DFT results

Zr6RuAs2 (P-62m) | DFT-r2SCAN | magnetic moment: 0.00 μB per formula unit
Rb3Cr2O2F7 (C2/c) | DFT-r2SCAN (remark: another spin order may be lower) | total magnetization per formula unit: 4.00 Bohr magnetons
Ti12RhIn3 (P4/mmm) | DFT-r2SCAN | net magnetic moment: 14.37 μB per formula unit
Ce3Pd3Bi4 (I-43d) | MS2 | total spin moment: 0.00 μB/formula unit
Fe2CoPd (I4/mmm) | vdW-DF2 (remark: another spin order may be lower) | total magnetization per formula unit: 7.32 Bohr magnetons
ZrMnGe (Pnma) | DFT-r2SCAN | magnetic moment: 0.00 μB per formula unit
Ni2GaS3 (Cc) | DFT-r2SCAN | magnetic moment: 0.00 μB per formula unit
K2TaCl6 (Fm-3m) | r²SCAN+rVV10 | net moment per formula unit: 1.00 μB
Cr2(PO4)I (P21/c) | r²SCAN+U | magnetic moment: 0.00 μB/formula unit
Ta6W3Re (P21/m) | DFT-r2SCAN | net moment per formula unit: 0.00 μB
V3Co2Si (Fd-3m) | DFT-PBE | total spin moment: 0.00 μB per formula unit
CaMnIn4O8 (R3m) | r²SCAN+U | total magnetic moment per formula unit: 0.00 μB